Formula & Symmetry & Functional & Result \\
\hline
Y2MnPt3Ge4 & P-4m2 & r2SCAN & density of states at the Fermi level with spin-orbit coupling 0.30 per eV per atom \\
ScMgHfFe & P4mm & r2SCAN & density of states at the Fermi level with spin-orbit coupling 0.46 per eV per atom; atomization energy per atom with SOC 4.12 eV/atom \\
BaCuBi$_2$ & P4/nmm & r²SCAN+rVV10 & density of states at the Fermi level with spin-orbit coupling 0.58 per eV per atom \\
HfCrSi$_2$ & Pbam & r2SCAN & density of states at the Fermi level with spin-orbit coupling 0.42 per eV per atom; atomization energy per atom with SOC 5.24 eV/atom \\
YGaSn & P3m1 & r2SCAN & density of states at the Fermi level with spin-orbit coupling 0.04 per eV per atom \\
Sc$_4$SbAs$_3$ & Cmmm & r2SCAN & density of states at the Fermi level with spin-orbit coupling 0.12 per eV per atom \\
La$_2$Pd$_2$Pt & Immm & r2SCAN & density of states at the Fermi level with spin-orbit coupling 0.51 per eV per atom \\
Hf$_4$CoAu & P4/mmm & r2SCAN & density of states at the Fermi level with spin-orbit coupling 0.68 per eV per atom \\
Ca$_2$La$_2$RhPt$_2$ & C2/m & r2SCAN & density of states at the Fermi level with spin-orbit coupling 0.59 per eV per atom; atomization energy per atom with SOC 4.74 eV/atom \\
Hf$_3$ZrZnGa$_{11}$ & P4mm & r2SCAN & density of states at the Fermi level with spin-orbit coupling 0.22 per eV per atom \\
La$_7$Fe$_2$Bi$_3$ & Cmmm & r²SCAN+rVV10 & density of states at the Fermi level with spin-orbit coupling 0.50 per eV per atom \\
Hf$_2$RhGa$_3$ & P6$_3$/mmc & r2SCAN & density of states at the Fermi level with spin-orbit coupling 0.30 per eV per atom \\
CaY$_3$Sb$_4$ & P2/c & r²SCAN+rVV10 & density of states at the Fermi level with spin-orbit coupling 0.34 per eV per atom \\
La$_2$MnPt$_3$Si$_4$ & P-4m2 & r2SCAN & density of states at the Fermi level with spin-orbit coupling 0.38 per eV per atom; atomization energy per atom with SOC 5.58 eV/atom \\
Ag$_4$Au$_5$Bi & P4/mmm & r2SCAN & density of states at the Fermi level with spin-orbit coupling 0.28 per eV per atom \\
Pd$_5$AgTe & P4/mmm & r2SCAN & density of states at the Fermi level with spin-orbit coupling 0.39 per eV per atom \\
Bi$_4$Sb$_3$Te & Pm & r²SCAN+rVV10 & density of states at the Fermi level with spin-orbit coupling 0.45 per eV per atom \\
Ta$_2$MnCo & Fm-3m & r2SCAN & density of states at the Fermi level with spin-orbit coupling 0.32 per eV per atom; atomization energy per atom with SOC 5.88 eV/atom \\
VIr$_8$ & I4/mmm & r2SCAN & density of states at the Fermi level with spin-orbit coupling 0.81 per eV per atom; atomization energy per atom with SOC 6.42 eV/atom \\
GdAu2Zn3 & P6/mmm & r2SCAN & density of states at the Fermi level with spin-orbit coupling 0.40 per eV per atom \\
Sr3Au2Al3 & Cmcm & r2SCAN & density of states at the Fermi level with spin-orbit coupling 0.60 per eV per atom \\
FeCoPt2 & P4/mmm & r2SCAN & density of states at the Fermi level with spin-orbit coupling 0.42 per eV per atom; atomization energy per atom with SOC 5.16 eV/atom \\
Hf$_2$Si & P6$_3$/mmc & r2SCAN & density of states at the Fermi level with spin-orbit coupling 0.29 per eV per atom; atomization energy per atom with SOC 6.05 eV/atom \\
La2Pt4Sn3As & P-4m2 & r2SCAN & density of states at the Fermi level with spin-orbit coupling 0.60 per eV per atom \\